Calculated properties

At the PET-OMAD-S (machine-learned potential) level, GeSi₂ in Imm2, orthorhombic shows a cell volume of 249.5 Å³, a number of formula units Z of 4 and a volume per atom of 20.79 Å³.